Calculations on NaC₂S₂ [C2/m, monoclinic] with AM05 yield an enthalpy of formation of -0.02 eV/atom. Calculations on Al₂B₂P₃As [P3m1, trigonal] with OFR2 yield an enthalpy of formation of -0.21 eV/atom. With revPBE, we obtain for CuInTe2 [I-42d] an enthalpy of formation of -0.29 eV/atom. Experiment gives it a formation enthalpy of -107.1 kJ/mol. With r²SCAN+rVV10, we obtain for C₁₂H₂₆O₂ [P2₁/c, monoclinic] an enthalpy of formation of -0.27 eV/atom. With HSE06 hybrid DFT, we obtain for DyLiS₂ [R3̄m, rhombohedral] an enthalpy of formation of -2.04 eV/atom. Calculations on La2Al3Si [Pmm2] with OFR2 yield an enthalpy of formation of -0.63 eV/atom. Calculations on Cd3Y2O6 [R3m] with r2SCAN meta-GGA yield an enthalpy of formation of -2.36 eV/atom. Calculations on SrTiN2 [P4/nmm] with r2SCAN meta-GGA yield an enthalpy of formation of -1.61 eV/atom. With DFT (PBEsol), we obtain for Ge₃Si₃C₂ [R3m, rhombohedral] an enthalpy of formation of 0.44 eV/atom. Calculations on C12H14Fe2N4O4S2 [P-1] with r²SCAN+rVV10 yield an enthalpy of formation of -0.20 eV/atom. With r²SCAN+rVV10, we obtain for TaSe [R3̄m, rhombohedral] an enthalpy of formation of -0.69 eV/atom. With r2SCAN meta-GGA, we obtain for Pd₈MnGe₂ [Cm, monoclinic] an enthalpy of formation of -0.39 eV/atom. With r2SCAN meta-GGA, we obtain for La4Ni2Pd [Cc] an enthalpy of formation of -0.37 eV/atom. With r2SCAN meta-GGA, we obtain for Fe₂MnSi₃ [Cmmm, orthorhombic] an enthalpy of formation of -0.24 eV/atom. With revTPSS, we obtain for CdPb₃S₄ [P4/mmm, tetragonal] an enthalpy of formation of -0.50 eV/atom. With r2SCAN meta-GGA, we obtain for CdHg₂TlF₈ [Pmmm, orthorhombic] an enthalpy of formation of -1.90 eV/atom. With r2SCAN meta-GGA, we obtain for InNi₂Ba [R3̄m, rhombohedral] an enthalpy of formation of -0.19 eV/atom. With r2SCAN meta-GGA, we obtain for GeNb₃C₃Sn [R3m, rhombohedral] an enthalpy of formation of 0.32 eV/atom. With r2SCAN meta-GGA, we obtain for Fe₂₁Mo₂B₆ [Fm3̄m, cubic] an enthalpy of formation of -0.12 eV/atom. With PET-OMAD-S (machine-learned potential), we obtain for BaY [Pmmn] an enthalpy of formation of 0.20 eV/atom. Calculations on FeBaNO₅ [Cm, monoclinic] with PBE+U yield an enthalpy of formation of -1.72 eV/atom. Calculations on NbCs₂O₃F [I4mm, tetragonal] with r2SCAN meta-GGA yield an enthalpy of formation of -2.74 eV/atom. Calculations on GaTa [Cmcm, orthorhombic] with r2SCAN meta-GGA yield an enthalpy of formation of -0.27 eV/atom. Calculations on CuLaAs₂ [R3̄m, rhombohedral] with PET-MAD-S 1.6 (machine-learned potential) yield an enthalpy of formation of -0.62 eV/atom.